Simulation summary

r²SCAN run on Ca3RhGa3 (space group C2/m) finished: volume of the conventional unit cell = 654.1 Å³, number of formula units Z = 4
vdW-DF3-opt2 run on KEuSiS4 (space group P21) finished: volume of the conventional unit cell = 343.7 Å³, number of atoms in the cell = 14, volume per atom = 24.55 Å³
PBEsol run on Fe3Sn2 (space group R-3m) finished: volume of the conventional unit cell (hexagonal axes) = 463.6 Å³, number of formula units Z = 6, volume per atom = 15.45 Å³
LDA run on Ga3As2Sb (space group I-4m2) finished: volume of the conventional unit cell (12 atoms) = 288.2 Å³
r²SCAN run on Cu8P4H (space group Pm-3m) finished: volume of the conventional unit cell = 163.9 Å³, number of atoms in the cell = 13
r2SCAN+rVV10 run on CuGe2Sb2 (space group P3m1) finished: volume of the conventional unit cell = 1845 Å³, number of atoms in the cell = 80
HSE12 run on Ni3Al2Si (nickel aluminum silicide) (space group P4/mmm) finished: volume of the conventional unit cell (6 atoms) = 68.21 Å³, volume per atom = 11.37 Å³
PBEsol run on HfZr2O6 (hafnium zirconium oxide) (space group P-3m1) finished: volume of the conventional unit cell = 96.68 Å³, number of atoms in the cell = 9
LDA+U run on Ba2ZrTiO6 (space group Fm-3m) finished: volume of the conventional unit cell = 530.5 Å³, number of formula units Z = 4
r²SCAN run on ZnSn3O6 (zinc tin oxide) (space group Ia-3) finished: volume of the conventional unit cell = 1049 Å³, number of atoms in the cell = 80
r2SCAN+rVV10 run on AlTe (space group R-3m) finished: volume of the conventional unit cell (hexagonal axes) = 376.3 Å³, number of atoms in the cell = 12
r²SCAN run on Nb2Ge3 (space group C2/m) finished: volume of the conventional unit cell (10 atoms) = 166.2 Å³
rev-vdW-DF2 run on BiSbSe3 (space group R3m) finished: volume of the conventional unit cell (hexagonal axes) = 420.1 Å³, number of atoms in the cell = 15
PBEsol run on fluorite-type SiO2 (space group Fm-3m) finished: volume of the conventional unit cell = 94.71 Å³, number of atoms in the cell = 12, volume per atom = 7.892 Å³
r2SCAN+U run on KCoO2 (potassium cobalt oxide) (space group P21) finished: volume of the conventional unit cell = 245.1 Å³, number of atoms in the cell = 16
r2SCAN+SOC run on BaPtZnGa2 (space group I-4m2) finished: volume of the conventional unit cell = 218.6 Å³, number of atoms in the cell = 10
r²SCAN run on Ag3SnTe3 (space group P21/c) finished: volume of the conventional unit cell = 888.7 Å³, number of atoms in the cell = 28
r²SCAN run on Sr2ZnAsBi (space group Cmc21) finished: volume of the conventional unit cell = 622.8 Å³, number of formula units Z = 4
LDA run on Co-Au-Sn compound Co3Au3Sn2 (space group R3m) finished: volume of the conventional unit cell (hexagonal axes) = 390.0 Å³, number of atoms in the cell = 24
HSE06 run on NaHgO (sodium mercury oxide) (space group P4/nmm) finished: volume of the conventional unit cell = 267.8 Å³, number of atoms in the cell = 12
LDA run on HfVSe2Te2 (space group P-3m1) finished: volume of the conventional unit cell = 135.5 Å³, number of formula units Z = 1, volume per atom = 22.59 Å³
SOGGA run on Mo3RuCN (space group C2) finished: volume of the conventional unit cell (Z = 2) = 140.2 Å³
r2SCAN+rVV10 run on IrTe2S6 (space group C2/m) finished: volume of the conventional unit cell = 410.2 Å³, number of formula units Z = 2
Stillinger-Weber (force field) run on Cd5HgSe4Te2 (space group P3m1) finished: volume of the conventional unit cell = 357.2 Å³, number of formula units Z = 1